[r2SCAN] TmCd₃ [Cmcm]: unscreened plasma energy of free electrons = 4.95 eV, least unscreened plasma energy over polarisations = 4.15 eV, lowest plasmon = 10.60 eV, plasmonic quality −ε1/ε2 at 633 nm = 0.50, sunlight absorbed by an opaque piece = 35 %, daylight through a 10 nm film = 27 %
[r²SCAN+rVV10] Cs3Ca2Br4Cl3 [Immm]: calculated least direct gap = 5.43 eV
[r2SCAN] BaAl₄ [I4/mmm]: shear modulus = 37.1 GPa, Young's modulus = 90.7 GPa, Poisson ratio = 0.22, density = 3.45 g/cm³, hydrostatic bulk modulus = 54.0 GPa, universal anisotropy index = 0.03 [measured: density 3.54 g/cm³ (X-ray density)]
[r²SCAN+rVV10] C₁₁H₈Br₂N₄ [Cc]: mean Bader basin volume (C) = 9.4 Å³, mean Bader basin volume (H) = 5.6 Å³, mean Bader basin volume (N) = 16.3 Å³, mean Bader basin volume (Br) = 34.3 Å³
[r²SCAN+rVV10] monolayer MoSSe (S side down) in contact with Ru (112̄0): unrelaxed work of separation = 2.239 J/m², spacing = 1.874 Å, work function of the contact = 4.456 eV, change of vacuum level on adding the sheet = -0.035 eV
[PBEsol] Y₃CoTe [P2₁/m], strained +4.5% in shear between [010] and [100]: density of states within about 0.2 eV of the Fermi level = 0.821 states/eV per atom, energy relative to the unstrained cell = 6.469 meV/atom, shear stress = 1.842 GPa
[r2SCAN] barium manganese arsenide (BaMn₂As₂) [I4/mmm], 300 K: lattice thermal conductivity within one 100 nm grain (a) = 3.6 W/(m K), lattice thermal conductivity within one 100 nm grain (b) = 3.6 W/(m K), lattice thermal conductivity within one 100 nm grain (c) = 1.7 W/(m K)
[r2SCAN] Sr₂Mg₄Sn₃Ge [P4̄m2]: plasma frequency = 4.29 eV, rms Fermi velocity = 9.14 ×10⁵ m/s, resistivity times mean free path = 28.4 ×10⁻¹⁶ Ω m², lowest plasma frequency = 0.78 eV, highest plasma frequency = 5.22 eV, resistivity times mean free path along best axis = 19.4 ×10⁻¹⁶ Ω m²